Simulation summary

1. Ti10O13 in C2/m: DFT (r2SCAN) formation energy -3.00 eV/atom